First-principles data

DFT (r2SCAN) run on Ti5NbZn4 (P4/mmm) finished: energy above hull = 38 meV/atom, cohesive energy = 3.75 eV/atom, states at Fermi level = 0.52 per eV per atom, unenhanced Sommerfeld coefficient = 12.3 mJ/(mol K²), density = 6.20 g/cm³
DFT (r2SCAN) run on VNi12Zn3 (P4/mmm) finished: energy above hull = 11 meV/atom, cohesive energy = 4.21 eV/atom, states at Fermi level = 0.59 per eV per atom, unenhanced Sommerfeld coefficient = 22.1 mJ/(mol K²), density = 9.01 g/cm³
DFT (r2SCAN) run on Ba2InAl7 (P-4m2) finished: energy above hull = 11 meV/atom, cohesive energy = 3.46 eV/atom, states at Fermi level = 0.22 per eV per atom, unenhanced Sommerfeld coefficient = 5.1 mJ/(mol K²), density = 3.93 g/cm³
DFT (r2SCAN) run on ScMgIr4 (F-43m) finished: energy above hull = 56 meV/atom, cohesive energy = 6.25 eV/atom, states at Fermi level = 0.86 per eV per atom, unenhanced Sommerfeld coefficient = 12.18 mJ/(mol K²), density = 14.1 g/cm³, formation energy with spin-orbit coupling = -0.558 eV/atom
DFT (r2SCAN) run on Mg2NiPdGa4 (Amm2) finished: energy above hull = 9 meV/atom, cohesive energy = 3.35 eV/atom, states at Fermi level = 0.31 per eV per atom, unenhanced Sommerfeld coefficient = 5.76 mJ/(mol K²), density = 6.35 g/cm³
DFT (r2SCAN) run on Mg5Au4Bi (P4/mmm) finished: energy above hull = 39 meV/atom, cohesive energy = 2.96 eV/atom, states at Fermi level = 0.31 per eV per atom, unenhanced Sommerfeld coefficient = 7.4 mJ/(mol K²), density = 9.60 g/cm³, formation energy with spin-orbit coupling = -0.503 eV/atom
DFT (r2SCAN) run on La3SnSi (Cmmm) finished: energy above hull = 57 meV/atom, cohesive energy = 4.70 eV/atom, states at Fermi level = 0.69 per eV per atom, unenhanced Sommerfeld coefficient = 8.15 mJ/(mol K²), density = 5.99 g/cm³, formation energy with spin-orbit coupling = -0.758 eV/atom
DFT (r2SCAN) run on Mg13Ga16 (I-43m) finished: energy above hull = 85 meV/atom, cohesive energy = 2.41 eV/atom, states at Fermi level = 0.38 per eV per atom, unenhanced Sommerfeld coefficient = 25.8 mJ/(mol K²), density = 4.34 g/cm³